When Bi2 Ge1 Te4 (R-3m) is calculated with r2SCAN+rVV10, the unit cell volume (hexagonal axes, 21 atoms) is 684.2 Å³ and the volume per atom is 32.58 Å³. We ran r2SCAN on hafnium digermanide (HfGe2) (Fddd) and found that its cell volume V is 421.9 Å³ and its number of atoms in the cell is 24. We ran HSE06 on CrNiCo4Al2 (R-3m) (remark: doubtful) and found that its volume of the unit cell (hexagonal axes, Z = 3) is 303.6 Å³. We ran SevenNet-0 (machine-learned potential) on Se1 Sn3 Te2 (I4/mmm) and found that its unit cell volume (Z = 2) is 376.1 Å³. When Li2 Na1 Sb1 (Pmm2) is calculated with r2SCAN, the cell volume V is 164.0 Å³, the number of formula units Z is 2 and the volume per atom is 20.50 Å³. When Ag2 Cd1 Cl4 (Fd-3m) is calculated with r2SCAN+rVV10, the unit cell volume (Z = 8) is 1369 Å³. We ran PET-OMAD-S (machine-learned potential) on NaCl-type tin monoselenide and found that its conventional cell volume is 210.3 Å³, its number of atoms in the cell is 8 and its volume per atom is 26.28 Å³. When As1 Ir1 S3 (P2/m) is calculated with r2SCAN+rVV10, the unit cell volume is 201.2 Å³ and the number of formula units Z is 2. We ran PBEsol on Co1 Fe4 (Fmmm) and found that its conventional cell volume is 219.8 Å³ and its number of formula units Z is 4. We ran GFN1-xTB (tight binding) on Ge1 N8 Pb1 Si4 (Pm) and found that its cell volume V is 177.4 Å³, its number of formula units Z is 1 and its volume per atom is 12.67 Å³. When pyroxene-type BiGaO3 is calculated with r2SCAN, the cell volume V (Z = 4) is 278.4 Å³. When ordered NbW0.25Mo0.75 (P4/mmm) is calculated with PBEsol, the cell volume is 130.7 Å³ and the number of atoms in the cell is 8. We ran r2SCAN+D4 on (C4H4N2)(CNBr)2 (C2/m) and found that its unit cell volume (Z = 2) is 465.9 Å³ and its volume per atom is 14.56 Å³. When sodium iodate (NaIO3) (Pm-3m) is calculated with r2SCAN, the unit cell volume (Z = 1) is 69.58 Å³. We ran r2SCAN+D3(BJ) on Ac1 Na2 S2 Te2 Y1 (P2/m) and found that its volume of the unit cell is 239.3 Å³ and its number of formula units Z is 1. When Au1 Sn1 (Pm-3m) is calculated with PBEsol, the unit cell volume is 42.34 Å³ and the number of atoms in the cell is 2. When ZnCd2Se3 (I212121) is calculated with PET-OMat-S (machine-learned potential), the cell volume is 591.8 Å³ and the number of atoms in the cell is 24. When Sc4SiTe3 (P2/c) is calculated with r2SCAN+rVV10, the unit cell volume is 387.0 Å³ and the number of formula units Z is 2. We ran r2SCAN+rVV10 on Br8 Cd2 Cs1 Sc1 (C2/m) and found that its volume of the unit cell is 808.1 Å³ and its number of formula units Z is 2. We ran r2SCAN+rVV10 on CuCrAs2S6 (C2) and found that its cell volume is 400.2 Å³, its number of atoms in the cell is 20 and its volume per atom is 20.01 Å³. When Ge1 S3 Sc4 (I4/mmm) is calculated with r2SCAN, the cell volume V is 296.6 Å³ and the number of atoms in the cell is 16. When Co1 Mn3 (P4/nmm) is calculated with PET-OMat-S (machine-learned potential), the unit cell volume is 85.36 Å³, the number of atoms in the cell is 8 and the volume per atom is 10.67 Å³. When C4 Ta2 Ti1 V1 (C2/m) is calculated with PBEsol, the unit cell volume (16 atoms) is 163.4 Å³. When spinel HgAl2S4 is calculated with PET-OMAD-S (machine-learned potential), the unit cell volume (Z = 8) is 1082 Å³. We ran r2SCAN on C4 Si3 Ta1 (P3m1) and found that its cell volume (8 atoms) is 90.78 Å³. We ran r2SCAN on Ba1 Co1 H6 Rb1 (F-43m) and found that its unit cell volume (36 atoms) is 504.0 Å³ and its volume per atom is 14.00 Å³. When Al2 F7 Rb1 (P2/m) is calculated with PBE0, the unit-cell volume is 148.7 Å³, the number of atoms in the cell is 10 and the volume per atom is 14.87 Å³. We ran GFN1-xTB (tight binding) on As2 Ga7 P5 (R3m) and found that its volume of the unit cell (hexagonal axes, 42 atoms) is 961.0 Å³ and its volume per atom is 22.88 Å³. We ran SCAN on Be1 Cd1 Se4 Zn2 (P-42m) and found that its unit cell volume is 179.2 Å³, its number of atoms in the cell is 8 and its volume per atom is 22.40 Å³. We ran r2SCAN+rVV10 on Hf3 S5 (P21) and found that its unit cell volume (Z = 4) is 661.4 Å³. We ran r2SCAN on Co10 Mg1 Si5 Zn4 (P4/m) and found that its unit cell volume is 221.0 Å³ and its number of formula units Z is 1. We ran vdW-DF3-opt2 on Ca1 Ga4 Ti2 (I4/mmm) and found that its unit cell volume (Z = 2) is 245.2 Å³.